Formula  Symmetry  Case  Functional  Result
orthorhombic CdCs2S2  #72  biaxially strained by -0.8% in the (010) plane  GGA-PBEsol  ΔE vs. the undeformed cell 0.554 meV per atom; avg. in-plane stress (+ = tension) -0.334 GPa
orthorhombic DyGeNi  #62  -  r²SCAN  Tc (μ* = 0.10, no 4f moments) 1.3 K; Tc (μ* = 0.16, no 4f moments) 0.32 K